Computed values

Formula, Symmetry, Functional, Remark, Net moment per formula unit [μB]
K2LiScP2, "Pccm, No. 49", HSEsol, -, 0.00
MoSi2-type ReSi2, -, r²SCAN+rVV10, -, 0.00
ZrTiVMn3, "P63mc, No. 186", PBEsol, -, 0.00
LiSbP2Se6, "P-31c, No. 163", r²SCAN+rVV10, -, 0.00
Nb3MoS8, "P-6m2, No. 187", TPSS, -, 0.01
CsTi6InSnBi4, R3m, r²SCAN+rVV10, -, 0.27
ScTa28Sb4Se4, P-42m, r²SCAN, -, 0.00
KHfTi2O6, "P21, No. 4", r²SCAN+U, the magnetic order is undecided, 0.00
ZnPdSe2, P42/mmc, r²SCAN, -, 0.00
CeZnIn, "P63/mmc, No. 194", HSE06, "doubtful: the run may have ended in a false, metastable or unconverged electronic or spin state; other calculations of this phase find no net moment", 1.42
Ca2Co2O5, P2/c, r²SCAN+U, -, 0.00
MgCo3Mn6O16, "P3m1, No. 156", BEEF-vdW, not the ground state, 23.00
Ca4CdO5, P4/nmm, r²SCAN, -, 0.00
Rb2CrBr4, "I4/mmm, No. 139", HISS, other calculations of this phase find no net moment, 4.00
BSCl, P3m1, optB86b-vdW, -, 0.00
Li7GaNb2O10, "P-1, No. 2", r²SCAN, -, 0.00